First-principles data

CaPt5Sb2 (Immm, No. 71) by DFT-r2SCAN → free-carrier plasma frequency 3.66 eV, root-mean-square Fermi velocity 3.62 ×10⁵ m/s, figure of merit ρ_0λ 15.1 ×10⁻¹⁶ Ω m², lowest plasma frequency ω_p 3.49 eV, maximum plasma energy ħω_p 3.87 eV, electrical resistivity times electron mean free path (ρ·λ) for transport along the best axis 14.6 ×10⁻¹⁶ Ω m²
MnPd6Ge (P4/mmm, No. 123) by DFT-r2SCAN → free-carrier plasma frequency 4.27 eV, root-mean-square Fermi velocity 3.93 ×10⁵ m/s, figure of merit ρ_0λ 12.5 ×10⁻¹⁶ Ω m², lowest plasma frequency ω_p 4.11 eV, maximum plasma energy ħω_p 4.57 eV, electrical resistivity times electron mean free path (ρ·λ) for transport along the best axis 10.6 ×10⁻¹⁶ Ω m²
BaRhZn2Ge (P4/mmm, No. 123) by DFT-r2SCAN → free-carrier plasma frequency 3.38 eV, root-mean-square Fermi velocity 4.08 ×10⁵ m/s, figure of merit ρ_0λ 19.3 ×10⁻¹⁶ Ω m², lowest plasma frequency ω_p 3.06 eV, maximum plasma energy ħω_p 3.95 eV, electrical resistivity times electron mean free path (ρ·λ) for transport along the best axis 15.1 ×10⁻¹⁶ Ω m²
Cr3Mn (P4/mmm, No. 123) by DFT-r2SCAN → free-carrier plasma frequency 3.61 eV, root-mean-square Fermi velocity 3.76 ×10⁵ m/s, figure of merit ρ_0λ 15.1 ×10⁻¹⁶ Ω m², lowest plasma frequency ω_p 3.22 eV, maximum plasma energy ħω_p 4.29 eV, electrical resistivity times electron mean free path (ρ·λ) for transport along the best axis 11.0 ×10⁻¹⁶ Ω m²
NiCu15 (P-6m2, No. 187) by DFT-r2SCAN → free-carrier plasma frequency 6.35 eV, root-mean-square Fermi velocity 7.17 ×10⁵ m/s, figure of merit ρ_0λ 9.73 ×10⁻¹⁶ Ω m², lowest plasma frequency ω_p 5.69 eV, maximum plasma energy ħω_p 7.49 eV, electrical resistivity times electron mean free path (ρ·λ) for transport along the best axis 7.43 ×10⁻¹⁶ Ω m²
Ca2Ir3PtSi4 (P-4m2, No. 115) by DFT-r2SCAN → free-carrier plasma frequency 3.93 eV, root-mean-square Fermi velocity 4.06 ×10⁵ m/s, figure of merit ρ_0λ 15.3 ×10⁻¹⁶ Ω m², lowest plasma frequency ω_p 2.44 eV, maximum plasma energy ħω_p 4.49 eV, electrical resistivity times electron mean free path (ρ·λ) for transport along the best axis 12.2 ×10⁻¹⁶ Ω m²
Mo3Rh5 (Amm2, No. 38) by DFT-r2SCAN → free-carrier plasma frequency 4.18 eV, root-mean-square Fermi velocity 3.36 ×10⁵ m/s, figure of merit ρ_0λ 10.9 ×10⁻¹⁶ Ω m², lowest plasma frequency ω_p 3.39 eV, maximum plasma energy ħω_p 4.54 eV, electrical resistivity times electron mean free path (ρ·λ) for transport along the best axis 9.39 ×10⁻¹⁶ Ω m²
BaRu2Ga9 (P6/mmm) by DFT-r2SCAN → free-carrier plasma frequency 3.68 eV, root-mean-square Fermi velocity 5.39 ×10⁵ m/s, figure of merit ρ_0λ 21.9 ×10⁻¹⁶ Ω m², lowest plasma frequency ω_p 3.38 eV, maximum plasma energy ħω_p 4.21 eV, electrical resistivity times electron mean free path (ρ·λ) for transport along the best axis 15.9 ×10⁻¹⁶ Ω m²
Sc2MgZrRh4 (R-3m, No. 166) by DFT-r2SCAN → free-carrier plasma frequency 3.85 eV, root-mean-square Fermi velocity 6.07 ×10⁵ m/s, figure of merit ρ_0λ 21.5 ×10⁻¹⁶ Ω m², lowest plasma frequency ω_p 3.71 eV, maximum plasma energy ħω_p 3.92 eV, electrical resistivity times electron mean free path (ρ·λ) for transport along the best axis 20.8 ×10⁻¹⁶ Ω m²
Y2PdPtAl4 (Amm2, No. 38) by DFT-r2SCAN → free-carrier plasma frequency 3.89 eV, root-mean-square Fermi velocity 5.62 ×10⁵ m/s, figure of merit ρ_0λ 19.4 ×10⁻¹⁶ Ω m², lowest plasma frequency ω_p 2.83 eV, maximum plasma energy ħω_p 4.89 eV, electrical resistivity times electron mean free path (ρ·λ) for transport along the best axis 12.5 ×10⁻¹⁶ Ω m²
Zr8O3N (C2/m, No. 12) by DFT-r2SCAN → free-carrier plasma frequency 2.87 eV, root-mean-square Fermi velocity 4.29 ×10⁵ m/s, figure of merit ρ_0λ 26.8 ×10⁻¹⁶ Ω m², lowest plasma frequency ω_p 2.49 eV, maximum plasma energy ħω_p 3.48 eV, electrical resistivity times electron mean free path (ρ·λ) for transport along the best axis 19.7 ×10⁻¹⁶ Ω m²
LaRh6GeSb3 (P-6m2) by DFT-r2SCAN → free-carrier plasma frequency 3.26 eV, root-mean-square Fermi velocity 3.70 ×10⁵ m/s, figure of merit ρ_0λ 18.7 ×10⁻¹⁶ Ω m², lowest plasma frequency ω_p 3.10 eV, maximum plasma energy ħω_p 3.34 eV, electrical resistivity times electron mean free path (ρ·λ) for transport along the best axis 18.1 ×10⁻¹⁶ Ω m²
Sc2FeZn6 (C2/m, No. 12) by DFT-r2SCAN → free-carrier plasma frequency 2.82 eV, root-mean-square Fermi velocity 3.22 ×10⁵ m/s, figure of merit ρ_0λ 21.3 ×10⁻¹⁶ Ω m², lowest plasma frequency ω_p 2.53 eV, maximum plasma energy ħω_p 3.00 eV, electrical resistivity times electron mean free path (ρ·λ) for transport along the best axis 18.6 ×10⁻¹⁶ Ω m²
Cs2ScTe3 (Cmcm, No. 63) by r²SCAN+rVV10 → free-carrier plasma frequency 2.76 eV, root-mean-square Fermi velocity 11.6 ×10⁵ m/s, figure of merit ρ_0λ 74.5 ×10⁻¹⁶ Ω m², lowest plasma frequency ω_p 0.01 eV, maximum plasma energy ħω_p 4.77 eV, electrical resistivity times electron mean free path (ρ·λ) for transport along the best axis 24.8 ×10⁻¹⁶ Ω m²
ordered Ba0.5Sr0.5MgSn (P-3m1, No. 164) by DFT-r2SCAN → free-carrier plasma frequency 1.53 eV, root-mean-square Fermi velocity 5.41 ×10⁵ m/s, figure of merit ρ_0λ 120 ×10⁻¹⁶ Ω m², lowest plasma frequency ω_p 1.42 eV, maximum plasma energy ħω_p 1.71 eV, electrical resistivity times electron mean free path (ρ·λ) for transport along the best axis 108 ×10⁻¹⁶ Ω m²
BaNp2S4 (Cmcm, No. 63) by r²SCAN+rVV10 → free-carrier plasma frequency 0.35 eV, root-mean-square Fermi velocity 1.44 ×10⁵ m/s, figure of merit ρ_0λ 681 ×10⁻¹⁶ Ω m², lowest plasma frequency ω_p 0.25 eV, maximum plasma energy ħω_p 0.39 eV, electrical resistivity times electron mean free path (ρ·λ) for transport along the best axis 569 ×10⁻¹⁶ Ω m²
Ni4AuZn3 (Pmma, No. 51) by DFT-r2SCAN → free-carrier plasma frequency 4.44 eV, root-mean-square Fermi velocity 4.50 ×10⁵ m/s, figure of merit ρ_0λ 11.9 ×10⁻¹⁶ Ω m², lowest plasma frequency ω_p 4.05 eV, maximum plasma energy ħω_p 4.65 eV, electrical resistivity times electron mean free path (ρ·λ) for transport along the best axis 10.8 ×10⁻¹⁶ Ω m²
BaSrPd2Al4 (Amm2) by DFT-r2SCAN → free-carrier plasma frequency 3.84 eV, root-mean-square Fermi velocity 5.68 ×10⁵ m/s, figure of merit ρ_0λ 20.0 ×10⁻¹⁶ Ω m², lowest plasma frequency ω_p 3.16 eV, maximum plasma energy ħω_p 4.25 eV, electrical resistivity times electron mean free path (ρ·λ) for transport along the best axis 17.4 ×10⁻¹⁶ Ω m²
GaSn (Cmcm) by DFT-r2SCAN → free-carrier plasma frequency 9.02 eV, root-mean-square Fermi velocity 12.5 ×10⁵ m/s, figure of merit ρ_0λ 8.23 ×10⁻¹⁶ Ω m², lowest plasma frequency ω_p 8.58 eV, maximum plasma energy ħω_p 9.73 eV, electrical resistivity times electron mean free path (ρ·λ) for transport along the best axis 6.83 ×10⁻¹⁶ Ω m²
Hf4AlC2 (Cmcm, No. 63) by DFT-r2SCAN → free-carrier plasma frequency 3.61 eV, root-mean-square Fermi velocity 4.53 ×10⁵ m/s, figure of merit ρ_0λ 17.8 ×10⁻¹⁶ Ω m², lowest plasma frequency ω_p 2.84 eV, maximum plasma energy ħω_p 4.73 eV, electrical resistivity times electron mean free path (ρ·λ) for transport along the best axis 10.9 ×10⁻¹⁶ Ω m²
La2ScSi2 (P4/mbm, No. 127) by DFT-r2SCAN → free-carrier plasma frequency 2.16 eV, root-mean-square Fermi velocity 2.82 ×10⁵ m/s, figure of merit ρ_0λ 32.2 ×10⁻¹⁶ Ω m², lowest plasma frequency ω_p 2.06 eV, maximum plasma energy ħω_p 2.20 eV, electrical resistivity times electron mean free path (ρ·λ) for transport along the best axis 30.8 ×10⁻¹⁶ Ω m²
La2NiGa10 (I4/mmm, No. 139) by DFT-r2SCAN → free-carrier plasma frequency 3.38 eV, root-mean-square Fermi velocity 6.13 ×10⁵ m/s, figure of merit ρ_0λ 29.5 ×10⁻¹⁶ Ω m², lowest plasma frequency ω_p 2.04 eV, maximum plasma energy ħω_p 3.88 eV, electrical resistivity times electron mean free path (ρ·λ) for transport along the best axis 23.3 ×10⁻¹⁶ Ω m²
Ba5Mg19Si12 (P-62m) by DFT-r2SCAN → free-carrier plasma frequency 0.44 eV, root-mean-square Fermi velocity 2.48 ×10⁵ m/s, figure of merit ρ_0λ 664 ×10⁻¹⁶ Ω m², lowest plasma frequency ω_p 0.32 eV, maximum plasma energy ħω_p 0.61 eV, electrical resistivity times electron mean free path (ρ·λ) for transport along the best axis 384 ×10⁻¹⁶ Ω m²
Sc4RuGa3 (Pmm2, No. 25) by DFT-r2SCAN → free-carrier plasma frequency 3.11 eV, root-mean-square Fermi velocity 3.29 ×10⁵ m/s, figure of merit ρ_0λ 18.4 ×10⁻¹⁶ Ω m², lowest plasma frequency ω_p 1.67 eV, maximum plasma energy ħω_p 4.20 eV, electrical resistivity times electron mean free path (ρ·λ) for transport along the best axis 11.4 ×10⁻¹⁶ Ω m²